* Rb2LiNbS4 [Fddd, #70]: r2SCAN+rVV10 ΔE_hull 28 meV atom⁻¹, cohesive energy E_c 4.21 eV per atom, density 2.91 g/cc
* NbO2F [Imma, #74]: r2SCAN meta-GGA ΔE_hull 78 meV atom⁻¹, cohesive energy E_c 6.27 eV per atom, density 3.92 g/cc; vs measured: NbO2F (Pm-3m): density = 4 g/cm³
* AcNbVO6 [C2, #5]: r2SCAN+U ΔE_hull 41 meV atom⁻¹, density 6.17 g/cc, formation energy with SOC -3.150 eV per atom
* BaMnS2 [P4/nmm, #129]: r2SCAN+rVV10 ΔE_hull 37 meV atom⁻¹, cohesive energy E_c 4.75 eV per atom, density 4.35 g/cc; vs measured: BaMnS2 (SrZnO2 type, Pnma): density = 4.11 g/cm³ (pycnometry)
* HgFePuO6 [P-31c]: r2SCAN+U ΔE_hull 99 meV atom⁻¹, density 8.30 g/cc, formation energy with SOC -1.773 eV per atom
* C13H19NO2 [P-1, #2]: r2SCAN+rVV10 ΔE_hull 109 meV atom⁻¹, cohesive energy E_c 4.66 eV per atom, density 1.32 g/cc
* K2GeSe4 [P21/c, #14]: r2SCAN+rVV10 ΔE_hull 0.0 meV atom⁻¹, cohesive energy E_c 3.27 eV per atom, density 3.73 g/cc; vs measured: K2GeSe4 (monoclinic): density = 3.65 g/cm³ (X-ray density)
* Li6Np2O7 [P-1]: r2SCAN meta-GGA ΔE_hull 32 meV atom⁻¹, cohesive energy E_c 5.17 eV per atom, density 5.65 g/cc, formation energy with SOC -2.633 eV per atom